Crystal  Space group  System  Functional  Electron mobility (μ_e) of the cell's absorber [cm²/(V s)]  Hole mobility (μ_h) of the cell's absorber [cm²/(V s)]
rhombohedral ordered Mg₀.₂Zn₀.₈Te  R3m  light: 520, lifetime: 1, gap: G0W0, bands: semilocal  AMSET (on r²SCAN's bands)  570.9  68.8